| crystal | symmetry | system | theory | remark | result | experimental value |
|---|---|---|---|---|---|---|
| AlCo3Pt2 | P2/m | - | PBEsol+DMFT | - | Sommerfeld parameter γ 37.230 mJ/(mol K²) | - |
| orthorhombic Cu₂MnO₄ | Fddd | - | r2SCAN+U | - | energy above the convex hull 165 meV per atom; density of states at the Fermi energy 0.23 per eV per atom; bare Sommerfeld coefficient 3.85 mJ/(mol K²); density 5.21 g/cc | - |
| tetragonal CaAu₅In | I-4m2 | - | DFT (r2SCAN) | - | energy above the convex hull 0.0 meV per atom; cohesive energy 3.55 eV per atom; density of states at the Fermi energy 0.31 per eV per atom; bare Sommerfeld coefficient 5.04 mJ/(mol K²); density 13.48 g/cc; formation enthalpy with spin-orbit coupling -0.468 eV per atom | - |
| monoclinic MnCr₂Se₆ | C2/m | - | r2SCAN+rVV10 | - | constant-volume heat capacity at 50 K 65.7 J/(mol K); constant-volume heat capacity at 100 K 144.9 J/(mol K); constant-volume heat capacity at 200 K 198.0 J/(mol K); constant-volume heat capacity at 298 K 211.5 J/(mol K); constant-volume heat capacity at 600 K 221.4 J/(mol K); constant-volume heat capacity at 1000 K 223.2 J/(mol K) | - |
| zinc-blende FeN | - | - | PBEsol+DMFT | - | Sommerfeld parameter γ 4.736 mJ/(mol K²) | - |
| monoclinic ScCuGa | C2/m | - | DFT (r2SCAN) | - | energy above the convex hull 34 meV per atom; cohesive energy 4.11 eV per atom; density of states at the Fermi energy 0.38 per eV per atom; bare Sommerfeld coefficient 2.67 mJ/(mol K²); density 6.01 g/cc | - |
| tantalum hafnium zirconium oxide glass (Ta₀.₇₂Hf₀.₁₅Zr₀.₁₃O₂.₃₆) | - | - | r2SCAN+rVV10 | a learned potential made the glass | phonon entropy at room temperature 2.43 k_B per atom; ZPE 70.9 meV per atom | - |
| orthorhombic YOsB₄ | Pbam | - | DFT (r2SCAN) | - | energy above the convex hull 0.0 meV per atom; cohesive energy 6.80 eV per atom; density of states at the Fermi energy 0.14 per eV per atom; bare Sommerfeld coefficient 1.92 mJ/(mol K²); density 8.74 g/cc; formation enthalpy with spin-orbit coupling -0.626 eV per atom | - |
| trigonal TiCrAs₂ | P-3m1 | - | DFT (r2SCAN) | - | energy above the convex hull 0.0 meV per atom; cohesive energy 4.21 eV per atom; density of states at the Fermi energy 0.36 per eV per atom; bare Sommerfeld coefficient 3.40 mJ/(mol K²); density 6.08 g/cc | - |
| orthorhombic Co₄Ni | Immm | - | PBEsol+DMFT | - | Sommerfeld parameter γ 76.70 mJ/(mol K²) | - |
| hexagonal CuNi | P-6m2 | 3/3 SL | PBEsol+DMFT | - | Sommerfeld parameter γ 20.14 mJ/(mol K²) | - |
| V12Ge3As | Pmmm | - | DFT (r2SCAN) | - | energy above the convex hull 1 meV per atom; cohesive energy 4.83 eV per atom; density of states at the Fermi energy 1.30 per eV per atom; bare Sommerfeld coefficient 49.1 mJ/(mol K²); density 7.10 g/cc | - |
| tetragonal LaMg₄In₂ | P4₂/mnm | - | DFT (r2SCAN) | - | energy above the convex hull 21 meV per atom; cohesive energy 2.53 eV per atom; density of states at the Fermi energy 0.56 per eV per atom; bare Sommerfeld coefficient 9.24 mJ/(mol K²); density 4.35 g/cc | - |
| hexagonal Mg₃Si₂O₅(OH)₄ | P6₃cm | - | r2SCAN+rVV10 | - | constant-volume heat capacity at 50 K 16 J/(mol K); constant-volume heat capacity at 100 K 72 J/(mol K); constant-volume heat capacity at 200 K 191 J/(mol K); constant-volume heat capacity at 298 K 268 J/(mol K); constant-volume heat capacity at 600 K 364 J/(mol K); constant-volume heat capacity at 1000 K 400 J/(mol K) | Mg3Si2O5(OH)4 (serpentine): heat capacity = 65.465 cal/(mol K) (298 K) |
| tetragonal SrCd₂Ge₂ | I4/mmm | - | DFT (r2SCAN) | - | energy above the convex hull 16 meV per atom; cohesive energy 2.70 eV per atom; density of states at the Fermi energy 0.41 per eV per atom; bare Sommerfeld coefficient 4.80 mJ/(mol K²); density 6.35 g/cc | density = 6.28 g/cm³ (ThCr2Si2 type, X-ray density, X-ray diffraction) |
| Y2Mg3Pd2 | C2/m | - | DFT (r2SCAN) | - | energy above the convex hull 6 meV per atom; cohesive energy 3.67 eV per atom; density of states at the Fermi energy 0.51 per eV per atom; bare Sommerfeld coefficient 8.33 mJ/(mol K²); density 5.04 g/cc | - |
| rhombohedral Sc₂Ru₃Co | R-3m | [0001] axis strained uniaxially by +1% | PBEsol+DMFT | - | Sommerfeld parameter γ 15.810 mJ/(mol K²) | - |
| orthorhombic Sr₂Au₃P | Pmm2 | - | DFT (r2SCAN) | - | energy above the convex hull 54 meV per atom; cohesive energy 3.74 eV per atom; density of states at the Fermi energy 0.29 per eV per atom; bare Sommerfeld coefficient 4.14 mJ/(mol K²); density 8.96 g/cc; formation enthalpy with spin-orbit coupling -0.874 eV per atom | - |
| PtAg3Au4 | I4/mmm | - | DFT (r2SCAN) | - | energy above the convex hull 18 meV per atom; cohesive energy 3.55 eV per atom; density of states at the Fermi energy 0.28 per eV per atom; bare Sommerfeld coefficient 5.36 mJ/(mol K²); density 15.88 g/cc; formation enthalpy with spin-orbit coupling -0.046 eV per atom | - |
| trigonal PdPtCoTe₆ | P312 | - | PBEsol+DMFT | - | Sommerfeld parameter γ 8.595 mJ/(mol K²) | - |
| rhombohedral La₂FeSi | R3m | - | r2SCAN+rVV10 | - | energy above the convex hull 169 meV per atom; cohesive energy 4.84 eV per atom; density of states at the Fermi energy 0.70 per eV per atom; bare Sommerfeld coefficient 6.60 mJ/(mol K²); density 5.32 g/cc | - |
| tetragonal Ti₄NbMn₅ | P4/mmm | - | DFT (r2SCAN) | - | cohesive energy 4.23 eV per atom; density of states at the Fermi energy 0.75 per eV per atom; bare Sommerfeld coefficient 17.6 mJ/(mol K²); density 6.66 g/cc | - |
| ZrTi2C | C2/m | - | PBEsol+DMFT | - | Sommerfeld parameter γ 9.800 mJ/(mol K²) | - |
| cubic ordered Ta₀.₇₅Nb₀.₂₅FeCoGa | P-43m | external pressure of 4 GPa | PBEsol+DMFT | - | Sommerfeld parameter γ 22.576 mJ/(mol K²) | - |